DFT results

Task: estimate the PBEsol+DMFT result for FeIr₉Cu₂ intermetallic (P4/mmm).
Answer: linear specific heat coefficient γ 38.14 mJ/(mol K²)